Computed values

Calculations on La3Co2C3 in P2_1/c, No. 14 with r2SCAN yield a cell volume V of 588.5 Å³, a number of formula units Z of 4 and a volume per atom of 18.39 Å³.
Calculations on NbNi2 in Immm with r2SCAN yield a unit cell volume of 77.01 Å³ and a number of atoms in the cell of 6.
Calculations on CaHf2N2 in C2/m with r2SCAN yield a unit cell volume of 605.2 Å³ and a number of atoms in the cell of 40.
With PBEsol, we obtain for In2GaN3 in P-4m2, No. 115 a cell volume of 168.2 Å³, a number of formula units Z of 2 and a volume per atom of 14.02 Å³.
Calculations on In4Al2NSb2As3 in Pm, No. 6 with PET-OMat-S (machine-learned potential) yield a unit-cell volume of 323.9 Å³ and a number of atoms in the cell of 12.
Calculations on In2Al3GaSe6 in Cm with rev-vdW-DF2 yield a cell volume V (24 atoms) of 640.5 Å³.
With PET-OMat-S (machine-learned potential), we obtain for Ta2Nb2AsP3 in Pmm2 a volume of the unit cell of 131.6 Å³ and a number of atoms in the cell of 8.
With PBE, we obtain for La2ScInO6 in P2_1/c, No. 14 a unit-cell volume (Z = 2) of 282.0 Å³ and a volume per atom of 14.10 Å³.
Calculations on LuScCu4O8 in I-4, No. 82 with r2SCAN yield a unit-cell volume (Z = 2) of 284.7 Å³.
With PET-OMAD-S (machine-learned potential), we obtain for GeSi3 in P-4m2 a unit cell volume (4 atoms) of 82.39 Å³ and a volume per atom of 20.60 Å³.
Calculations on Cs2ZnF4 in I4/mmm, No. 139 with PET-MAD-S 1.6 (machine-learned potential) yield a cell volume of 263.8 Å³ and a number of atoms in the cell of 14.
With r2SCAN, we obtain for La3Ir4Ge4 in I-43m a unit cell volume of 456.1 Å³, a number of formula units Z of 2 and a volume per atom of 20.73 Å³.